We ran BEEF-vdW on KLuTe2 (P6_3/mmc) and found that its unit-cell volume (Z = 2) is 287.4 Å³.